TiRuCuSn (space group I-4m2) / DFT-LDA / volume of the unit cell (8 atoms): 117.1 Å³
cubic NaClO3 / DFT-LDA / volume of the unit cell (20 atoms): 259.0 Å³
CsNa2P (space group Pmmn) / AM05 / volume of the unit cell (Z = 2): 254.9 Å³
InAlS2 (space group I4/mcm) / r²SCAN+rVV10 / volume of the unit cell: 357.4 Å³ / number of formula units Z: 4 / volume per atom: 22.34 Å³
Mn2IrO4 (space group Cmmm) / vdW-DF-cx / volume of the unit cell: 153.3 Å³ / number of atoms in the cell: 14
AsS (space group Fm-3m) / GGA-PBE / volume of the unit cell (Z = 4): 154.1 Å³
BaLaPd2Sb2 (space group P-3m1) / PBEsol+U / volume of the unit cell: 161.2 Å³ / number of atoms in the cell: 6
Ga5As2Sb3 (space group I-4m2) / r²SCAN / volume of the unit cell: 526.3 Å³ / number of atoms in the cell: 20
Ba2RuTaO6 (space group P4/mmm) / GGA-PBE / volume of the unit cell: 136.9 Å³ / number of atoms in the cell: 10
CaCo2SiSb (space group I4mm) / r²SCAN / volume of the unit cell (Z = 2): 170.2 Å³
Sc3NiAu2 (space group P4/mmm) / GGA-PBEsol / volume of the unit cell: 106.3 Å³ / number of atoms in the cell: 6
Nd4InSbS9 (space group P4_32_12) / HSEsol / volume of the unit cell (120 atoms): 2808 Å³
Pd3Sn (space group Fm-3m) / GGA-PBEsol / volume of the unit cell: 252.2 Å³ / number of atoms in the cell: 16
RuZrN2 (space group C2/m) / DFT-LDA / volume of the unit cell: 246.5 Å³ / number of atoms in the cell: 24
Cd4TeS3 (space group P-43m) / GGA-PBE / volume of the unit cell (8 atoms): 227.4 Å³
Ge3SiO8 (space group C2/m) / PET-OMAD-S+D3(BJ) (machine-learned potential) / volume of the unit cell (24 atoms): 213.4 Å³ / volume per atom: 8.891 Å³